Computed values

[r2SCAN+rVV10] BaTi5O11 [P21/c]: volume of the unit cell = 797.6 Å³, number of atoms in the cell = 68
[PBE+D3] Sn5C3 [P-43m]: volume of the unit cell (8 atoms) = 165.5 Å³, volume per atom = 20.69 Å³
[r²SCAN] Pb8ScIn15O40 [Cm]: volume of the unit cell (128 atoms) = 1910 Å³
[r²SCAN] Li2NiH4 [P4/mmm]: volume of the unit cell = 56.84 Å³, number of atoms in the cell = 7, volume per atom = 8.120 Å³